| compound | space group | method | plasma frequency for light polarized along a [eV] | ħω_p,b [eV] | plasma frequency for light polarized along c [eV] | largest principal value of the plasma frequency tensor [eV] |
|---|---|---|---|---|---|---|
| tetragonal hafnium silicon telluride | P4/nmm | r2SCAN+rVV10 | 4.42 | 4.42 | 1.25 | 4.42 |
| monoclinic Hf3NaS6 | C2/m | r2SCAN+rVV10 | 3.31 | 3.33 | 1.30 | 3.33 |